When Ba6O7H2 (P1) is calculated with DFT-r2SCAN, the net moment is 0.00 μB/formula unit.